Simulation summary

crystal & symmetry & method & result \\
\hline
hexagonal CsTaSe3 & P6_3/mmc & r2SCAN+rVV10 & conventional cell volume 297.9 Å³; number of atoms in the cell 10; volume per atom 29.79 Å³ \\
cubic InTeCl (indium telluride chloride) & P2_13 & r2SCAN+rVV10 & unit cell volume 387.6 Å³; number of atoms in the cell 12 \\